Simulation summary

[DFT (r2SCAN)] Ca4Co2O7 in Cmce, No. 64: total magnetic moment per formula unit = 0.00 μB
[TM] Sr2TiMnSe6 in P-3m1, No. 164 (remark: another spin order may be lower): total magnetic moment per formula unit = 2.82 μB
[DFT (PBE)] Mn3PtPdNi in Pmm2 (remark: not the ground state): total magnetic moment per formula unit = 13.31 μB
[DFT (r2SCAN)] ScP2 in C2/m, No. 12: total magnetic moment per formula unit = 0.00 μB
[r²SCAN+rVV10] Ag2InAs in Amm2, No. 38: total magnetic moment per formula unit = 0.00 μB
[BEEF-vdW] CrP4 in C2/c, No. 15 (remark: in its own antiferromagnetic order): total magnetic moment per formula unit = 0.00 μB
[SOGGA] MnSe in P63/mmc, No. 194 (remark: not the ground state): total magnetic moment per formula unit = 3.72 μB
[MS2] CsCl-type RuGa: total magnetic moment per formula unit = 0.00 μB
[DFT (PBEsol)] Ir7Ni in Fm-3m, No. 225: total magnetic moment per formula unit = 2.02 μB
[r²SCAN+rVV10] BeSnBi2 in P-3m1, No. 164: total magnetic moment per formula unit = 0.00 μB
[TASK] KGdTe2 in R-3m (remark: other calculations of this phase find no net moment): total magnetic moment per formula unit = 7.0 μB
[hybrid DFT (HSE06)] sinhalite (MgAlBO4): total magnetic moment per formula unit = 0.00 μB
[DFT (r2SCAN)] Ni5Cu in Cmmm, No. 65: total magnetic moment per formula unit = 3.31 μB
[r²SCAN+rVV10] FeSbSe in P21/c, No. 14: total magnetic moment per formula unit = 0.00 μB
[r²SCAN+rVV10] BiMnO2S in P4mm, No. 99 (remark: another spin order may be lower): total magnetic moment per formula unit = 4.0 μB
[DFT (PBE)] Ho2Ir7 in R-3m, No. 166 (remark: 4f moments left out): total magnetic moment per formula unit = 0.00 μB
[DFT (r2SCAN)] NiHfN2 in I41/amd, No. 141: total magnetic moment per formula unit = 0.00 μB
[r²SCAN+rVV10] TeCl in C2/m: total magnetic moment per formula unit = 0.00 μB
[DFT (LDA)] Mn2Fe3Co3 in R-3m (remark: another spin order may be lower): total magnetic moment per formula unit = 16.21 μB
[DFT (PBE)] CoCl2 in P42/mnm, No. 136: total magnetic moment per formula unit = 0.00 μB
[DFT (r2SCAN)] Bi3RuNb12O36 in P1 (remark: the magnetic order is undecided): total magnetic moment per formula unit = 5.00 μB
[DFT (r2SCAN)] KCuOF2 in P4/mmm, No. 123: total magnetic moment per formula unit = 1.33 μB
[DFT (r2SCAN)] BaAuH3 in P4/mbm, No. 127: total magnetic moment per formula unit = 0.00 μB
[r²SCAN+rVV10] Mg9Zn2O10(OH)F in P2/m, No. 10: total magnetic moment per formula unit = 0.00 μB
[r²SCAN+U] BeTi2O3 in P-62m, No. 189: total magnetic moment per formula unit = 0.00 μB
[DFT (r2SCAN)] GaHf7Ge15AsO48 in P1: total magnetic moment per formula unit = 0.00 μB
[DFT (r2SCAN)] BaFeNiAs2 in I-4m2, No. 119: total magnetic moment per formula unit = 0.00 μB
[optB88-vdW] Hf3Cr2C2N3 in R3m, No. 160 (remark: another spin order may be lower): total magnetic moment per formula unit = 3.55 μB
[DFT (r2SCAN)] LaAg4Cd7 in I41/a: total magnetic moment per formula unit = 0.00 μB
[DFT (PBEsol)] VAu4 in C2/m: total magnetic moment per formula unit = 0.00 μB
[r²SCANh] Mg2HfZrIr4 in P4/mmm, No. 123: total magnetic moment per formula unit = 0.00 μB
[r²SCAN+U] CuCr2O6 in P-1: total magnetic moment per formula unit = 1.00 μB